Q: What does r2SCAN with HSE06 band edges give for the point defect F_{Se} in AlCuTeSe (space group Cc) (at the chemical potential limit most favorable to the defect) (remark: further charges may be stable)?
A: The formation energy with Fermi level in mid gap is 2.47 eV.

Q: What does r2SCAN meta-GGA give for AuAsSe (space group P2₁/c)?
A: The r2SCAN gap without the coupling is 0.69 eV.

Task: estimate the DFT (PBEsol) result for diplatinum silicide (space group I4/mmm).
Answer: density of states within about 0.4 eV of the Fermi level 0.268 states/eV per atom

Task: estimate the r2SCAN meta-GGA result for Sn₂SrGe₂ (space group P-3m1).
Answer: nearest neighbours (Sn–Ge) 2.72 Å and nearest neighbours (Sr–Ge) 3.31 Å